DFT results

formula	symmetry	system	method	remark	result
As1 Cu3 S4	#25	-	DFT (PBEsol)	doubtful: it relaxed to a cell whose proportions differ from the given one's by over 8%	N(E) within ~0.4 eV of E<sub>F</sub> 0.497 states/eV per atom; energy difference ΔE with respect to the I-42m ordered configuration 70.15 meV atom⁻¹
Co1 Cu2 Nb1 Ni1 Ti1	#164	2/2 SL	BEEF-vdW	-	N(E) within ~0.4 eV of E<sub>F</sub> 0.958 states/eV per atom
δ′-niobium(III) nitride	-	-	mBEEF	-	N(E) within ~0.4 eV of E<sub>F</sub> 0.197 states/eV per atom
W2C	Pbcn	-	DFT (PBEsol)	-	N(E) within ~0.4 eV of E<sub>F</sub> 0.479 states/eV per atom
Mo15 Nb1	#221	-	HSE06 hybrid DFT	-	N(E) within ~0.4 eV of E<sub>F</sub> 0.432 states/eV per atom
Ba1 In6 Zn1	#123	neutral barium vacancy, supercell size: 32 atoms	DFT (PBEsol)	-	N(E) within ~0.4 eV of E<sub>F</sub> 0.316 states/eV per atom
mitrofanovite Pt<sub>3</sub>Te<sub>4</sub>	#166	palladium substitutional on platinum (next to 6 Te), doped with 16.7% palladium	r2SCAN+D3(BJ)	-	N(E) within ~0.4 eV of E<sub>F</sub> 0.321 states/eV per atom
Al3 Cu1 Pt1 Ru1	#65	1/1 SL	LDA (VWN)	-	N(E) within ~0.4 eV of E<sub>F</sub> 0.372 states/eV per atom
Ni1 Si1 Zr1	#62	-	HISS	doubtful: the average over energy may be far from the value at the Fermi level itself, and can even change the other way	N(E) within ~0.4 eV of E<sub>F</sub> 0.198 states/eV per atom
Mo8Ru	I4/mmm	neutral Mo vacancy (next to 8 Mo), 27-atom cell	r2SCAN meta-GGA	-	N(E) within ~0.4 eV of E<sub>F</sub> 0.757 states/eV per atom
Al1 Co1 Ni1 Si2	#13	-	HSE06 hybrid DFT	-	N(E) within ~0.4 eV of E<sub>F</sub> 0.153 states/eV per atom
Zr8FeCoZn2	I4/mmm	-	DFT (PBEsol)	-	N(E) within ~0.4 eV of E<sub>F</sub> 0.872 states/eV per atom; degree of spin polarisation around E<sub>F</sub> -8.44 %; Hill shear modulus 45.08 GPa; Young's modulus (Voigt–Reuss–Hill average) 119.9 GPa; single-crystal elastic constant C11 170.9 GPa; single-crystal elastic constant C12 97.99 GPa
Al6 Co1 Ir2 Ti3	#65	-	r2SCAN meta-GGA	-	N(E) within ~0.4 eV of E<sub>F</sub> 0.610 states/eV per atom; Γ-point frequency of the computational cell's topmost phonon branch 382.6 cm-1; excess enthalpy over a mechanical mixture of P4/mmm TiCoAl<sub>2</sub> and P4/mmm TiIrAl<sub>2</sub> -0.658 meV atom⁻¹
A15 V<sub>3</sub>Ir	-	-	rMS-RPBEl	-	N(E) within ~0.4 eV of E<sub>F</sub> 0.720 states/eV per atom
C1 Ge5 Sn6	#1	bismuth substitutional on tin (site 6 of 6), 1 out of 12	DFT (PBEsol)	-	N(E) within ~0.4 eV of E<sub>F</sub> 0.220 states/eV per atom
Sb3 Sc4 Se1	#25	-	HSE06 hybrid DFT	-	N(E) within ~0.4 eV of E<sub>F</sub> 0.311 states/eV per atom
In5As2Sb3	C2/m	neutral O interstitial, 30-atom cell	r2SCAN meta-GGA	-	N(E) within ~0.4 eV of E<sub>F</sub> 0.427 states/eV per atom
P3 Sc7	#186	-	HSE12s	-	N(E) within ~0.4 eV of E<sub>F</sub> 0.635 states/eV per atom
Au5 V1	#10	ε<sub>biax</sub> = +1.5% in the (001) plane, all other strains zero	optB88-vdW	-	N(E) within ~0.4 eV of E<sub>F</sub> 0.655 states/eV per atom; largest atomic spin magnetic moment 2.693 μB
Zr2VSe6	-	sheet	EV93	-	N(E) within ~0.4 eV of E<sub>F</sub> 0.424 states/eV per atom; degree of spin polarisation around E<sub>F</sub> 73.97 %; largest atomic spin magnetic moment 1.253 μB
Co3 Si2 Zr1	#191	-	SOGGA11	-	N(E) within ~0.4 eV of E<sub>F</sub> 0.691 states/eV per atom
Ag2 Au1 Ca4	#166	-	r2SCAN+D3(BJ)-ATM+SOC	-	N(E) within ~0.4 eV of E<sub>F</sub> 0.638 states/eV per atom
Al1 Pd2 Sn1	#14	-	r2SCAN+D3(BJ)-ATM	-	N(E) within ~0.4 eV of E<sub>F</sub> 0.262 states/eV per atom
Re1 S2 Te2 W1	#8	pressurized to 2 GPa	r2SCAN+D3(BJ)	-	N(E) within ~0.4 eV of E<sub>F</sub> 0.184 states/eV per atom